DFT results

DFT (PBEsol) gives the Mo-Cu compound Mo3Cu (space group Pm-3n, cubic) a bulk modulus B0 of 257 GPa.